chalcopyrite copper aluminum sulfide(101) slab (I-42d) by r2SCAN+rVV10 → surface semilocal ionisation energy 5.58 eV, surface semilocal electron affinity 3.35 eV